KTa8B2Te8 (space group Cm) by DFT-r2SCAN => net moment per formula unit 0.00 μB